Q: What does LC-ωPBE give for Ga<sub>4</sub>P<sub>3</sub>Sb (Amm2)?
A: The calculated lowest direct bandgap is 5.437 eV.

Q: What does r²SCAN+rVV10 give for GeClI (Pnma) (lattice fixed to that of SnClI)?
A: The calculated lowest direct bandgap is 2.460 eV.

Q: What does PBEsol+D3(BJ) give for rhombohedral Bi2Te3 (R-3m) (at 4.5 GPa)?
A: The calculated lowest direct bandgap is 0.266 eV.
Measurements on Bi2Te3 (R-3m) at ambient pressure find a smallest direct gap of 0.18 eV.

Task: estimate the rSCAN result for AlGaSTeSe (P1) (-0.5% (100) biaxial strain).
Answer: calculated lowest direct bandgap 2.329 eV